Simulation summary

Crystal & Symmetry & Method & Result \\
\hline
BaSn2O3 & C2/c & r2SCAN & percentage lattice strain Δa/a at 1% volume dilatation 0.40; axial strain ε$_b$ (%) at a volume strain of 1% 0.26; Δc/c (%) per 1% ΔV/V 0.34 \\
beta-VO(SO4) & Pnma & r2SCAN+U & percentage lattice strain Δa/a at 1% volume dilatation 0.20; axial strain ε$_b$ (%) at a volume strain of 1% 0.11; Δc/c (%) per 1% ΔV/V 0.69 \\
lanthanum diarsenide & P2$_1$/c & r2SCAN+rVV10 & percentage lattice strain Δa/a at 1% volume dilatation 0.32; axial strain ε$_b$ (%) at a volume strain of 1% 0.39; Δc/c (%) per 1% ΔV/V 0.29 \\
CuBe2GaTe4 & I-42m & r2SCAN+rVV10 & percentage lattice strain Δa/a at 1% volume dilatation 0.34; Δc/c (%) per 1% ΔV/V 0.32 \\
TeSO$_4$ & Ima2 & r2SCAN & percentage lattice strain Δa/a at 1% volume dilatation 0.08; axial strain ε$_b$ (%) at a volume strain of 1% 0.32; Δc/c (%) per 1% ΔV/V 0.60 \\
barium nickel fluoride & Cmc2$_1$ & r2SCAN+U & percentage lattice strain Δa/a at 1% volume dilatation 0.11; axial strain ε$_b$ (%) at a volume strain of 1% 0.55; Δc/c (%) per 1% ΔV/V 0.34 \\
inverse spinel nickel aluminate & P4$_1$22 & r2SCAN+U & percentage lattice strain Δa/a at 1% volume dilatation 0.33; Δc/c (%) per 1% ΔV/V 0.35 \\
Ag$_2$FeSnS$_4$ & I$\bar{4}$2m & r2SCAN & percentage lattice strain Δa/a at 1% volume dilatation 0.35; Δc/c (%) per 1% ΔV/V 0.30 \\